orthorhombic RuCo₂Y₆ in Immm / r2SCAN / enthalpy of formation -0.11 eV per atom